DFT results

Ga$_3$MgY (I$\bar{4}$m2) / r²SCAN / number of electrons in occupied 4d states per Y atom: 2.1 / E$_F$-referenced center of mass of the occupied Y 4d partial DOS: -2.32 eV / number of electrons in occupied 4s states per Ga atom: 1.1 / E$_F$-referenced center of mass of the occupied Ga 4s partial DOS: -7.20 eV / number of electrons in occupied 4p states per Ga atom: 2.5 / E$_F$-referenced center of mass of the occupied Ga 4p partial DOS: -3.41 eV
Ga$_2$InAu$_2$ (P2$_1$/m) / r²SCAN / number of electrons in occupied 5d states per Au atom: 9.6 / E$_F$-referenced center of mass of the occupied Au 5d partial DOS: -5.23 eV / number of electrons in occupied 5s states per In atom: 1.2 / E$_F$-referenced center of mass of the occupied In 5s partial DOS: -5.67 eV / number of electrons in occupied 5p states per In atom: 2.0 / E$_F$-referenced center of mass of the occupied In 5p partial DOS: -3.96 eV
molybdenum phosphide (Pnma) / r²SCAN / number of electrons in occupied 4d states per Mo atom: 5.4 / E$_F$-referenced center of mass of the occupied Mo 4d partial DOS: -3.24 eV / number of electrons in occupied 3p states per P atom: 3.4 / E$_F$-referenced center of mass of the occupied P 3p partial DOS: -4.69 eV
Ca8PdAu2 (C2/m) / r²SCAN / number of electrons in occupied 4d states per Pd atom: 9.7 / E$_F$-referenced center of mass of the occupied Pd 4d partial DOS: -2.81 eV / number of electrons in occupied 5d states per Au atom: 9.8 / E$_F$-referenced center of mass of the occupied Au 5d partial DOS: -4.76 eV